Computed values

Ti3S2Se4 (#156), ε_biax = +1% in the (0001) plane by optB88-vdW -> electronic density of states near the Fermi level (within about 0.2 eV) 0.245 states/eV per atom, strain energy per atom 1.823 meV atom⁻¹, mean in-plane stress (negative in compression) 1.349 GPa
Er-211 (Er211) by r²SCAN shifted to the HSE06 gap -> refractive index at 589 nm for light polarized along a 2.08, n (E ∥ b, λ = 589 nm) 2.07, refractive index for 589 nm light polarised parallel to the c-axis 1.98
Sr2PdGa4Ge3 (#115) by r2SCAN meta-GGA -> ρλ figure of merit along the worst transport axis 108 ×10⁻¹⁶ Ω m²
Sc4GeN3 (#194) by r2SCAN meta-GGA -> elastic modulus c11 328 GPa, elastic modulus c12 83.9 GPa, elastic modulus c13 77.7 GPa, elastic modulus c33 323 GPa, elastic modulus c44 116 GPa
Ca4Bi2O9 (#165), 600 K by r2SCAN meta-GGA -> frequency ω at which the normalized cumulative κ_L reaches 50% 53 1/cm, frequency ω at which the normalized cumulative κ_L reaches 90% 158 1/cm
HfTiPdAg (P4mm) by r2SCAN meta-GGA -> density of states at the Fermi energy including spin-orbit interaction 0.51 per eV per atom
Cu (001)–V2O5 (001) interface by r²SCAN+rVV10 -> interfacial spacing d 1.49 Å
NbPt5 (#65) by r2SCAN meta-GGA -> mean Nb Bader volume 11.3 Å³, mean Pt Bader volume 16.4 Å³
InGa5B2N8 (R3m) by r2SCAN meta-GGA -> lowest q = 0 optical phonon frequency ν_opt (minus sign if imaginary) 45.51 1/cm
Ga2V2O7(110) surface (#12), film 4.9 angstroms in thickness by GGA-PBEsol -> surface energy σ 0.90 J/m²
Ca3GaP3 (Pnma) by r2SCAN meta-GGA -> V/N 22.7 Å^3/atom
La7Zn (#225) by r2SCAN meta-GGA -> minimum La–La interatomic distance 3.60 Å, minimum lanthanum–zinc bond distance d_min 3.60 Å
Hf4Te5S (C2/m) by r²SCAN+rVV10 -> enthalpy of formation -1.03 eV per atom
Sc3Hf2AlRh6 (#71), ε_biax = -3.6% in the (010) plane by v2-sregTM -> computed E_g 0.00 eV
Zn2GaAsO6 (C2/c) by r2SCAN meta-GGA -> electron density-of-states effective mass 0.27 m_e, effective DOS N_c (T = 300 K) 3.5e+18 cm^-3, splitting between the lowest and second-lowest conduction bands 2.61 eV, effective mass (holes) 3.6 m_e, effective hole mass for density of states calculations 13 m_e, effective density of states for holes at T = 300 K 1.2e+21 cm^-3
TiRhPdCu (#47) by rev-vdW-DF2 (remark: doubtful: it includes the strain energy of another functional's geometry) -> enthalpy of formation -0.56 eV per atom